Formula	Space group	Theory	γ [mJ/(mol K²)]
Sc2NiIr	Cmmm	PBEsol+DMFT	4.900
Ni6IrCo	P4/mmm	PBEsol+DMFT	106.56
NbAgCo4	F-43m	PBEsol+DMFT	45.498
Zr4TiGa	P4/mmm	PBEsol+DMFT	17.994